r²SCAN run on V2CoF9(02-21) slab (space group P-3m1, trigonal) finished: surface energy = 0.4 J m⁻²